Simulation summary

compound & symmetry & case & theory & remark & result \\
\hline
PbZr0.5Ti0.5O3/PbSn0.75Ti0.25O3 on PbSn0.75Ti0.25O3(001) & - & - & a dielectric-dependent hybrid with spin–orbit coupling & - & E$_{v}$(PbZr$_{0.5}$Ti$_{0.5}$O$_{3}$) - E$_{v}$(PbSn$_{0.75}$Ti$_{0.25}$O$_{3}$) 0.412 eV; computed band gap of PbZr$_{0.5}$Ti$_{0.5}$O$_{3}$ 3.158 eV; computed band gap of PbSn$_{0.75}$Ti$_{0.25}$O$_{3}$ 3.455 eV \\
V$_{6}$CrFe & No. 12 & - & r²SCAN & - & magnetization M 0.00 Bohr magnetons per atom \\
PbIBr & Pnma & Te on I's site & r²SCAN+rVV10 with HSE06 band edges & further charges may be stable & ZPL energy for electron capture by the 0 charge state 2.14 eV; Franck–Condon relaxation energy on electron trapping by the 0 charge state 0.64 eV; average vibrational quantum for electron capture by a centre of charge 0 10 meV; lower bound on the Huang–Rhys factor S for electron capture in charge state 0 64.0; classical NMP barrier (e⁻ capture, initial charge state 0) 0.87 eV; luminescence band maximum for radiative capture of an electron by the defect with charge 0 1.50 eV \\
CaY$_{2}$Ag$_{2}$O$_{5}$ & No. 156 & - & r²SCAN & - & computed E$_{g}$^dir 3.04 eV \\
V$_{4}$Mn$_{3}$Ga & No. 47 & - & r²SCAN & may be wrong, to judge by measurements & Curie point temperature 2330 K; molecular-field ordering temperature 3330 K; Weiss temperature -5500 K; magnon bandwidth 773 meV \\
Li$_{2}$CrVO$_{4}$ & No. 12 & temp. 600 K & r²SCAN+U & - & median mean free path of heat-carrying phonons 6.4 nm; median group velocity v$_{g}$ of the heat carriers 4.5 km/s; median lifetime of heat-carrying phonons 1.4 ps \\
NbRh$_{2}$Fe & No. 123 & - & rVV10 & - & heat of formation -0.21 eV atom⁻¹ \\
Sc$_{3}$CuAu$_{2}$ & No. 123 & - & r²SCAN & - & ε$_{2}$ at 0.5 eV excluding the intraband (Drude) term 77; ε$_{2}$ at 0.75 eV excluding the intraband (Drude) term 30; ε$_{2}$ at 1 eV excluding the intraband (Drude) term 12; ε$_{2}$ at 1.25 eV excluding the intraband (Drude) term 6.5; ε$_{2}$ at 1.5 eV excluding the intraband (Drude) term 6.2; ε$_{2}$ at 2 eV excluding the intraband (Drude) term 5.7 \\
Sr$_{2}$H$_{2}$BrI & No. 99 & - & PET-MAD-S 1.6+D3(BJ) (machine-learned potential) & - & lowest optical-branch frequency at the BZ center (negative for an imaginary mode) 73.00 1/cm \\
SrHfAs$_{2}$ & No. 160 & - & r²SCAN+rVV10 & - & dip position in the reflection spectrum 450 nm; reflectance at the dip minimum 29 % \\
Li4MgGa & P6/mmm & - & r²SCAN & - & ρλ along the worst axis 16.0 ×10⁻¹⁶ Ω m² \\
rubidium cadmium bromide(100) slab & No. 62 & Br termination above Rb & r²SCAN+rVV10 & - & occupied surface-state level above the bulk VBM 0.67 eV; mean in-plane tensile surface stress 0.2 N/m \\